DFT results

Li2ZnSiTe4 (I-4, tetragonal) by r2SCAN+rVV10 → density-of-states mass of the electrons 0.77 mₑ, density-of-states mass of the holes 0.60 mₑ, electrons' least distance to the next band, among the states near their edge 0.83 eV, electron mass in the lightest direction 0.62 mₑ, electron mass in the heaviest direction 0.87 mₑ, distance from the electrons' edge to the other spin's 0.00 eV
Sr3Al2O6 (I4/mmm, tetragonal) by r2SCAN+rVV10 → density-of-states mass of the electrons 0.75 mₑ, density-of-states mass of the holes 2.18 mₑ, electrons' least distance to the next band, among the states near their edge 1.64 eV, electron mass in the lightest direction 0.58 mₑ, electron mass in the heaviest direction 1.46 mₑ, distance from the electrons' edge to the other spin's 0.00 eV